Calculated properties

Crystal; Symmetry; Functional; net magnetic moment [μB per formula unit]
B2 iron rhodium; Pm3̄m, no. 221; PBE; 4.19
K2LiNbO4; Cmc21; r2SCAN; 0.00